AgGaGeS4 in I-4 was studied in AMSET without the carriers' screening of phonons (r2SCAN's bands fitted to HSE06's, with spin-orbit coupling), where its share of polar phonons in the pure crystal's scattering of holes at 600 K equals 91 %, its ratio of the best axis's peak power factor with holes at 600 K by AMSET to the worst axis's at that doping equals 1.3, its peak power factor with holes at 600 K by AMSET along the best axis equals 7.2 μW/(cm K²), its conductivity with 10¹⁹ holes per cm³ at 600 K by AMSET equals 2 S/cm and its mobility with 10¹⁹ holes per cm³ at 600 K by AMSET equals 1 cm²/(V s).